Simulation summary

Formula & Space group & Method & Remark & Result \\
\hline
orthorhombic TiMoN₂ & Pnma, orthorhombic & r²SCAN & - & unit-cell volume 158.6 Å³; number of atoms in the cell 16 \\
cubic Ga₄PSb₃ & P-43m, cubic & GGA-PBEsol & - & conventional cell volume 209.8 Å³; number of formula units Z 1 \\
rhombohedral KTaO₃ & R-3, rhombohedral & TM & - & unit-cell volume (hexagonal axes) 454.8 Å³; number of formula units Z 6; volume per atom 15.16 Å³ \\
rhombohedral InAl₄As₄Sb & R3m, rhombohedral & HSE & - & volume of the unit cell (hexagonal axes, 30 atoms) 756.8 Å³; volume per atom 25.23 Å³ \\
D022 TiAl₃ & - & EAM (force field) & doubtful: it relaxed to a cell whose proportions differ from the given one's by over 8% & conventional cell volume (8 atoms) 136.6 Å³ \\
tetragonal Fe₄Ge & I4/m, tetragonal & SevenNet-l3i5 (machine-learned potential) & doubtful: it relaxed to a cell whose proportions differ from the given one's by over 8% & cell volume V 121.1 Å³; number of atoms in the cell 10; volume per atom 12.11 Å³ \\
orthorhombic Ag₂ZnSiS₂Te₂ & Fmm2, orthorhombic & PET-MAD-S 1.6 (machine-learned potential) & - & unit cell volume (32 atoms) 804.4 Å³ \\
orthorhombic Ho₃GaS₆ & Cmc2₁, orthorhombic & r²SCAN & - & unit cell volume (40 atoms) 898.4 Å³ \\
orthorhombic Sr₂NiIr₂ & Immm, orthorhombic & r²SCAN & - & conventional cell volume 218.3 Å³; number of formula units Z 2 \\
LaSnBi & Cmcm & vdW-DF-cx & - & conventional cell volume 361.8 Å³; number of atoms in the cell 12 \\
monoclinic Sn₂OF₂ & C2/m, monoclinic & rev-vdW-DF2 & - & unit-cell volume 373.4 Å³; number of formula units Z 4; volume per atom 18.67 Å³ \\
monoclinic BeAs₂O₆ & C2, monoclinic & HSE & - & unit cell volume 223.6 Å³; number of atoms in the cell 18; volume per atom 12.42 Å³ \\
orthorhombic La₄N₃F₃ & Pmma, orthorhombic & r²SCAN & - & volume of the conventional unit cell (20 atoms) 332.2 Å³ \\
BaCuP & P63/mmc & r2SCAN-L & - & unit cell volume (Z = 2) 139.7 Å³ \\
tetragonal Cu₂InAlS₄ & I-42m, tetragonal & OFR2 & - & unit cell volume 311.1 Å³; number of formula units Z 2; volume per atom 19.44 Å³ \\
orthorhombic Cd₂ZnTe₃ & Imm2, orthorhombic & Stillinger-Weber (force field) & - & volume of the conventional unit cell 384.0 Å³; number of atoms in the cell 12 \\